With DFT (r2SCAN), we obtain for SnSi5C2 [Pmm2] an atomic volume of 14.7 Å³ per atom.

Calculations on the point defect Se_Bi in tetradymite-type Bi2Te2Se [R-3m, No. 166] (in the growth environment that most promotes this defect) with r2SCAN+rVV10 with HSE06 band edges yield an energy of formation for net charge +1 with the electron chemical potential at the VBM of 0.97 eV, an energy of formation for net charge 0 with the electron chemical potential at the VBM of 1.26 eV and an energy of formation for net charge -1 with the electron chemical potential at the VBM of 1.74 eV.

Calculations on Y5ScIn4 [P4/mmm] with DFT (r2SCAN) yield a minimum yttrium–indium bond distance d_min of 3.23 Å and a minimum yttrium–scandium bond distance d_min of 3.35 Å.

With PET-OMat-S (machine-learned potential), we obtain for ZrNb3C3 [R3m, No. 160] a softest optical mode frequency at q = 0 (negative if unstable) of 84.49 cm^-1.

Calculations on double perovskite Sr2AlTaO6 [Fm-3m] with SevenNet-l3i5 (machine-learned potential) yield an atomic volume of 12.2 Å³ per atom.

Calculations on Ti2RhAl [I4/mmm] with DFT (r2SCAN) yield a maximum ρλ over the transport axes of 48.3 ×10⁻¹⁶ Ω m².

Calculations on PdPt5Cu6 [P2/m, No. 10] with DFT (r2SCAN) yield a L* of 83, an a* value of 3, a b* coordinate in CIELAB colour space of 7 and a colour coordinate C* (CIELAB) of 7.

Calculations on Ce2NpN4 [Pbam, No. 55] with DFT (r2SCAN) yield a minimum neptunium–nitrogen bond distance d_min of 2.08 Å and a minimum cerium–nitrogen bond distance d_min of 2.33 Å.

Calculations on Cr3Ir [Pm-3n] with DFT (r2SCAN) yield a K0 of 169 GPa.

With DFT (r2SCAN), we obtain for the K6CdO4 (10-10) surface [P6_3mc, No. 186] (K-terminated, with 2 K beneath) a surface energy of 0.30 J m⁻².

Calculations on Y4Rh4Ga [C2/m] with DFT (r2SCAN) yield an imaginary part of the dielectric constant due to interband transitions at 3 eV of 14 and an imaginary part of the dielectric constant due to interband transitions at 5 eV of 6.6.

Calculations on MgRhGa4 [Pmma, No. 51] with DFT (r2SCAN) yield an electric field gradient Vzz at Mg of -1.75 ×10²¹ V/m², an electric field gradient asymmetry η at the magnesium nucleus of 0.47, a Mg NQCC (absolute value) of 8.41 MHz, a highest-frequency Mg NQR line of 2.43 MHz, an electric field gradient Vzz at Rh of -1.21 ×10²¹ V/m² and an electric field gradient asymmetry η at the rhodium nucleus of 0.31.